DFT results

LiTl2YBr6 in P21/c; r2SCAN+rVV10; zz component of the Y electric-field-gradient tensor in its principal axis system: -0.57 ×10²¹ V/m²; EFG asymmetry parameter η at the Y site: 0.65
CaNiF4 in C2/c; r2SCAN+U; mean-field ordering temperature: 10 K; Curie–Weiss θ: 7.1 K; magnon energy bandwidth: 5.2 meV; max. magnon speed: 0.39 km/s
C8H8BF2LiN2O4 in P21/m; r2SCAN+rVV10; C–H nearest-neighbor distance: 1.09 Å; C–N nearest-neighbor distance: 1.15 Å; C–O nearest-neighbor distance: 1.21 Å; B–F nearest-neighbor distance: 1.38 Å; Li–N nearest-neighbor distance: 2.10 Å
LaRh2SnP in P4/nmm; r2SCAN; interband ε2 at 3 eV: 10; interband ε2 at 5 eV: 7.6
Lu4FeZn3 in P4/mmm; HSEsol; N(E) within ~0.2 eV of EF: 0.531 states/eV per atom
LiFe2Ga2RhO8 in P43212; r2SCAN+U; calculated direct gap Eg^dir: 1.80 eV; calculated Eg (with SOC): 1.76 eV
Na4Y3BiO8 in R-3m; r2SCAN; mean Bader basin volume V_Bader of Na: 8.5 Å3; mean Bader basin volume V_Bader of Y: 12.5 Å3; mean Bader basin volume V_Bader of Bi: 18.1 Å3; mean Bader basin volume V_Bader of O: 16.9 Å3
K(NH3)2NH2 in C2221; r2SCAN+rVV10; dE_g/dP: 215 meV/GPa; calculated volumetric deformation potential of the energy gap: -3.68 eV; calculated direct band gap deformation potential ∂Eg,dir/∂ln V: -3.63 eV; B: 17.1 GPa
bismuth orthoborate in P21/c; HSE06; high-frequency dielectric constant ε∞: 4.01; refraction index: 2.00; n_max − n_min: 0.093; R (below Eg): 0.112; electronic part of the polarisability (αel): 7.85 Å³ per formula unit
CsLuCdTe3 in Cmcm; HSE06; calculated direct gap Eg^dir: 2.31 eV; calculated Eg (with SOC): 1.97 eV; ρ: 5.86 g cm⁻³; E_compound − E_competing phases: -8 meV per atom [experiment: density 6.106 g/cm³ (orthorhombic, calculated from X-ray cell)]
silver titanate in C2/c; an optimally tuned hybrid with spin-orbit coupling; calculated band gap: 3.5 eV
TaNiCo in P63/mmc; WC; calculated band gap: 0.0 eV
Rb2GeOSe2 in C2/m; r2SCAN+rVV10 shifted to the HSE06 gap; long-wavelength limit of the optical refractive index n∞: 1.91; high-frequency dielectric constant ε∞: 3.63; index of refraction at 589 nm: 1.97; long-wavelength refractive-index anisotropy: 0.277; Δn at 589 nm: 0.329; Abbe no.: 18
Mg4In3Ga2 in C2/m; r2SCAN; calculated band gap: 0.0 eV
SrMg2Sb2 in P-3m1, O_Sb center; r2SCAN+rVV10 with HSE06 band edges; PL band width W(300 K) for hole capture by the 0 state: 0.32 eV
Li2UMoO6 in P1; r2SCAN+U; Li–O nearest-neighbor distance: 1.97 Å; Mo–O nearest-neighbor distance: 1.99 Å; U–O nearest-neighbor distance: 2.03 Å
IrPd3Zn4 in P4/mmm; r2SCAN; Ir–Zn nearest-neighbor distance: 2.59 Å; Pd–Zn nearest-neighbor distance: 2.61 Å
Ba2PbAmO6 in P-1; r2SCAN; ΔE_hull: 0.0 meV per atom; crystal binding energy relative to isolated atoms: 5.13 eV/atom; ρ: 8.40 g cm⁻³; heat of formation with spin-orbit effects included: -2.529 eV/atom
ZrTaGa4 in P6/mmm; PBEsol; N(E) within ~0.2 eV of EF: 0.802 states/eV per atom
Hf2NiPd3Al2 in P3m1; r2SCAN; Hf 5d contribution to N(EF) in states per eV per Hf atom: 0.85; Ni 3d contribution to N(EF) in states per eV per Ni atom: 0.31; Pd 4d contribution to N(EF) in states per eV per Pd atom: 0.15; Al 3p contribution to N(EF) in states per eV per Al atom: 0.70
InGaAs (12.5% In)/Al0.6875Ga0.3125As0.75Sb0.25 heterojunction, (001) orientation, at the in-plane lattice constant of GaAs; HSE06 + SOC; conduction band step from In0.125Ga0.875As to Al0.6875Ga0.3125As0.75Sb0.25: 0.348 eV; valence band step from Al0.6875Ga0.3125As0.75Sb0.25 to In0.125Ga0.875As: -0.00973 eV; calculated bandgap of In0.125Ga0.875As: 1.09 eV; calculated bandgap of Al0.6875Ga0.3125As0.75Sb0.25: 1.43 eV
spinel magnesium scandium selenide; r2SCAN; maximum phonon frequency: 320 cm-1; frequency of the highest longitudinal optical (LO) mode at the Γ point: 320 cm-1; average phonon wavenumber: 170 cm-1; ΘD from the first moment of the phonon DOS: 325 K; largest frequency gap in the phonon band structure: 0 cm-1; ZPE: 31.6 meV per atom
zinc tetracyanoborate in P-3m1; r2SCAN+rVV10 (remark: without LO-TO splitting); highest phonon wavenumber at q = 0 (without LO–TO splitting): 2345 cm-1
Ba2AgN in Cmcm; r2SCAN+rVV10; maximum ρλ over the transport axes: 389 ×10⁻¹⁶ Ω m²